Calculated properties

## Ag2MnAlSe4 (I-4)
r2SCAN+rVV10 results
root-mean-square displacement of silver along the c axis at 298 K: 0.202 Å
u_rms,⊥c(Ag, 298 K): 0.175 Å
root-mean-square displacement of manganese along the c axis at 298 K: 0.139 Å
u_rms,⊥c(Mn, 298 K): 0.141 Å
root-mean-square displacement of aluminum along the c axis at 298 K: 0.138 Å
u_rms,⊥c(Al, 298 K): 0.134 Å

## monoclinic lithium orthoniobate (P2/c)
r2SCAN meta-GGA results
O rms displacement from equilibrium along a, ⟨u_a²⟩^(1/2), at 298 K: 0.080 Å
rms displacement u_rms of O along [010] at T = 298 K: 0.082 Å
root-mean-square displacement of oxygen along the c axis at 298 K: 0.078 Å